AM05 gives tetragonal LiHg$_2$InSe$_2$S$_2$ [P$\bar{4}$] (2/2 superlattice) (remark: doubtful: it includes the strain energy of another functional's geometry) an enthalpy of formation of -0.60 eV atom⁻¹. r²SCAN predicts that ScBi2FeO6 [R-3] has an enthalpy of formation of -1.97 eV atom⁻¹. GGA-PBEsol gives hexagonal NaSrP [P$\bar{6}$2m] an enthalpy of formation of -0.81 eV atom⁻¹. r²SCAN predicts that Ag2Pt2O7 [Fd-3m] has an enthalpy of formation of -0.41 eV atom⁻¹. r²SCAN predicts that tetragonal MgGa$_2$GeN$_4$ [I$\bar{4}$] has an enthalpy of formation of -0.65 eV atom⁻¹. LDA predicts that AgCuCdSiSe4 [I-4] has an enthalpy of formation of -0.33 eV atom⁻¹. r²SCAN predicts that CaNi2AsN [Cmcm] has an enthalpy of formation of -0.59 eV atom⁻¹. r2SCAN+rVV10 predicts that RbLiSnSe2 [C2/m] has an enthalpy of formation of -1.05 eV atom⁻¹. r2SCAN+rVV10 gives monoclinic CaSn$_2$Cl$_6$ [P2$_1$/c] an enthalpy of formation of -1.73 eV atom⁻¹. r2SCAN+rVV10 predicts that AgCl4Rb2Tl [Cmcm, No. 63] has an enthalpy of formation of -1.56 eV atom⁻¹. rSCAN predicts that tetragonal PtPdGeSi [P4mm] has an enthalpy of formation of -0.40 eV atom⁻¹. r2SCAN+rVV10 gives BaTeF6 [Cm] an enthalpy of formation of -3.04 eV atom⁻¹. r2SCAN+rVV10 predicts that triclinic C$_{18}$H$_{22}$MgO$_{14}$ [P$\bar{1}$] has an enthalpy of formation of -0.69 eV atom⁻¹. MACE-MPA-0 (machine-learned potential) predicts that tetragonal SrRu$_2$Ga$_2$ [I4/mmm] has an enthalpy of formation of -0.22 eV atom⁻¹. LDA gives Cd2Zn2SSe3 [Amm2] (remark: doubtful: it includes the strain energy of another functional's geometry) an enthalpy of formation of -0.61 eV atom⁻¹. r²SCAN predicts that Hf6PtSb2 [P-62m] has an enthalpy of formation of -0.69 eV atom⁻¹. r²SCAN predicts that tetragonal Zr$_2$CN [P4/mmm] has an enthalpy of formation of -1.52 eV atom⁻¹. BEEF-vdW gives trigonal Mo$_3$Pt$_2$NiSi$_3$ [P3m1] an enthalpy of formation of 0.12 eV atom⁻¹. r2SCAN+rVV10 gives Cs2Pd3S4 [Fmmm] an enthalpy of formation of -0.90 eV atom⁻¹. GGA-PBEsol predicts that orthorhombic Ti$_6$Nb$_3$FeRu$_2$ [Cmmm] has an enthalpy of formation of -0.30 eV atom⁻¹. GGA-PBEsol gives monoclinic WMo$_2$O$_8$ [C2/m] an enthalpy of formation of -2.01 eV atom⁻¹. r²SCAN gives rhombohedral Zr$_2$GaC [R$\bar{3}$m] an enthalpy of formation of -0.82 eV atom⁻¹. r²SCAN gives orthorhombic MoCr$_5$ [Cmmm] an enthalpy of formation of 0.08 eV atom⁻¹. r²SCAN predicts that Co4GeP3 [Pm] has an enthalpy of formation of -0.43 eV atom⁻¹.